InAgCu<sub>2</sub>P<sub>2</sub>O<sub>8</sub> [C2/m] by GAM (remark: doubtful: it includes the strain energy of another functional's geometry) => Ag<sub>3</sub>InP<sub>2</sub>O<sub>8</sub>–Cu<sub>3</sub>InP<sub>2</sub>O<sub>8</sub> mixing energy (C2/m endmembers as reference) -1.672 meV/atom